Simulation summary

crystal  symmetry  case  theory  result
Mg2V2O7  P-1  -0.8% uniaxial strain along [100]  r2SCAN  min. optical phonon freq. at Γ (imag. as negative) 69.84 1/cm; mean electronic dielectric constant ε∞ 3.754; long-wavelength refractive index n∞ averaged over polarisation directions 1.938
As2Se3  P-1  Se(As), 2i Wyckoff site with reduced coordinates (0.39, 0.69, 0.67)  r2SCAN+rVV10 with HSE06 band edges  (0/−) charge transition level above the VBM 0.87 eV; (0/−) charge transition level below the CBM 1.03 eV
MgRuPdIn  F-43m  -2.4% biaxial (111) strain at constant perpendicular cell length  r2SCAN-L  D(E) averaged from about 0.2 eV below to about 0.2 eV above EF 0.405 states/eV per atom; avg. Fermi velocity vF 5.710 10⁵ m/s; E_strain 20.84 meV atom⁻¹; mean in-plane stress (negative in compression) -9.040 GPa
Ba4AgGe3  Pmm2  -  r2SCAN  resistivity–mean free path product along the worst axis 308 ×10⁻¹⁶ Ω m²; degree of spin polarization of the current -40 %
cubic Al (111)/cubic Pd3Sn (111)  -  -  r2SCAN+rVV10  work of separation (WoS) 3.28 J/m^2; smallest cross-interface atomic separation 2.57 Å; Φ(film) − Φ(substrate) -0.600 eV
Cs3TiF8  Cmcm  -  HSE06  theoretical electronic band gap 4.4 eV
Sr3Ga2S6  C2/c  -  HSE06  theoretical lowest direct bandgap 3.99 eV; theoretical Eg (with SOC) 3.99 eV
Mg3Pd6Pt  P21/m  -  r2SCAN  N(EF) with SOC 0.51 per eV per atom
SrMg2Ga2N4  Cm  300 K  r2SCAN  lattice heat conductivity 8.9 W/(m·K); isotopically pure κph 9.0 W/(m·K); κ_lat (grain size 100 nm) 5.6 W/(m·K); lattice thermal diffusivity 3.6 mm²/s; CV/V 2.46 MJ/(m³ K); heat-capacity-weighted anharmonic linewidth (% of frequency) 1.2
Ca3YS4  Cmmm  -  r2SCAN  main component Vzz of the EFG tensor at Y -0.02 ×10²¹ V/m²
NaMgH3  Pnma  -  HSE06  theoretical lowest direct bandgap 4.58 eV
SrCa2IrO6  P21/c  -  r2SCAN  largest sphere-integrated spin magnetisation 1.18 Bohr magnetons; stabilization energy of the best altermagnetic state over the best competing magnetic state -6.9 meV per magnetic atom